zirconium(III) nitride in P6₃/mmc, #194 was studied in r2SCAN meta-GGA, where its cell volume V equals 48.22 Å³ and its number of atoms in the cell equals 4. Cd3In2S6 in R3 was studied in HSEsol, where its volume of the conventional unit cell (hexagonal axes) equals 842.5 Å³ and its number of formula units Z equals 3. Within r2SCAN meta-GGA, ZnLiNaS₂ in P3m1, #156 is found to have a unit-cell volume of 90.95 Å³ and a number of atoms in the cell of 5. Within optB86b-vdW, PdPt₄MgSb in P4/mmm, #123 is found to have a unit-cell volume (Z = 1) of 119.1 Å³ and a volume per atom of 17.02 Å³. Cu₆Ag₆Ru₃Co in Pm, #6 was studied in DFT (PBEsol), where its volume of the unit cell (16 atoms) equals 219.9 Å³ and its volume per atom equals 13.74 Å³. tin(IV) oxide in P3₁21, #152 was studied in r2SCAN meta-GGA, where its unit cell volume (9 atoms) equals 149.4 Å³ and its volume per atom equals 16.59 Å³. Within r2SCAN meta-GGA, TiMnSe₃ in C2/m, #12 is found to have a cell volume V of 446.8 Å³, a number of atoms in the cell of 20 and a volume per atom of 22.34 Å³. Within r2SCAN meta-GGA, Hf₄CuS₈ in Pmma, #51 is found to have a cell volume V of 551.5 Å³ and a number of atoms in the cell of 26. Within DFT (PBEsol), RuIr4 in I4/m is found to have a volume of the unit cell (10 atoms) of 138.9 Å³ and a volume per atom of 13.89 Å³. Ga₄Zn₂InMgBa₂ in C222, #21 was studied in r2SCAN+D3(BJ), where its unit cell volume (Z = 2) equals 464.4 Å³. PdAu₃ in P6₃/mmc, #194 was studied in vdW-DF-cx, where its cell volume (Z = 2) equals 133.9 Å³. Within PET-MAD-S 1.6 (machine-learned potential), Cd₃MgS₄ in P4̄m2, #115 is found to have a cell volume of 197.3 Å³ and a number of formula units Z of 1. ZrTe₄ in P4/mcc, #124 was studied in r2SCAN meta-GGA, where its cell volume equals 326.3 Å³ and its number of formula units Z equals 2. MgCd3O4 in P-43m was studied in r2SCAN meta-GGA, where its volume of the unit cell equals 120.4 Å³ and its number of formula units Z equals 1. In₃AgSb₂Te₂ in P4̄m2, #115 was studied in r2SCAN meta-GGA, where its volume of the unit cell (8 atoms) equals 277.5 Å³. SrCa3Mn8O16 in P21/m was studied in r2SCAN+U, where its cell volume (56 atoms) equals 627.8 Å³.